At the r²SCAN level, intermetallic Ni2CuZn [P4/mmm] shows a cell volume V of 44.84 Å³ and a number of atoms in the cell of 4.
At the r2SCAN+U level, the barium titanium oxide Ba2Ti6O13 [C2/m] shows a unit cell volume (Z = 2) of 539.7 Å³ and a volume per atom of 12.85 Å³.
At the r²SCAN level, B8 BaO shows a volume of the unit cell of 82.17 Å³ and a number of atoms in the cell of 4.
According to GGA-PBEsol, 4H-Ge has a volume of the conventional unit cell (8 atoms) of 182.8 Å³.